formula	theory	remark	result
AlB2-type yttrium disilicide (101̄1)/molybdenum monocarbide (101̄1)	r2SCAN+rVV10	-	W_sep 3.12 J/m^2; minimum distance across the interface d_min 1.93 angstrom; contact potential difference (CPD) 0.0723 eV
C glass (3.079 g/cc)	r2SCAN+rVV10	a learned potential made the glass; this method failed its lab check; its conductivities tend to be low	thermal conductivity at 100 K from Allen-Feldman theory 0.484 W m-1 K-1; thermal conductivity at 150 K from Allen-Feldman theory 0.961 W m-1 K-1; thermal conductivity at 200 K from Allen-Feldman theory 1.46 W m-1 K-1; thermal conductivity at 250 K from Allen-Feldman theory 1.92 W m-1 K-1; thermal conductivity at 400 K from Allen-Feldman theory 2.93 W m-1 K-1; thermal conductivity at 500 K from Allen-Feldman theory 3.34 W m-1 K-1